First-principles data

At the r2SCAN+rVV10 with HSE06 band edges level, Pm-3m LaAlO3(110) on Cmcm Ta3N5(001) shows a valence-band offset (LaAlO3 minus Ta3N5) of -1.22 eV and a conduction-band offset (LaAlO3 minus Ta3N5) of 1.41 eV.
According to r2SCAN+rVV10 with HSE06 band edges, rhombohedral MgAl2Se4(0001) grown on trigonal GaAsO4(0001) has a valence-band offset (MgAl2Se4 minus GaAsO4) of 3.22 eV and a conduction-band offset (MgAl2Se4 minus GaAsO4) of -0.13 eV.
At the r2SCAN+rVV10 with dielectric-dependent hybrid r2SCAN band edges level, I-42d AgAlTe2(101) on I-42d AgInSe2(101), fit 2 (remark: not checked against measurements) shows a valence-band offset (AgAlTe2 minus AgInSe2) of 0.36 eV and a conduction-band offset (AgAlTe2 minus AgInSe2) of 1.60 eV.
According to r2SCAN+rVV10 with HSE06 band edges, tetragonal ZrO2(100) grown on tetragonal MgF2(110) has a valence-band offset (ZrO2 minus MgF2) of 3.25 eV and a conduction-band offset (ZrO2 minus MgF2) of -0.688 eV.